crystal & symmetry & functional & Fe–Ir nearest-neighbor distance [Å] & nearest-neighbour Mn–Mn distance [Å] \\
\hline
Mn2FeIr & I4/mmm & DFT-r2SCAN & 2.65 & 2.65 \\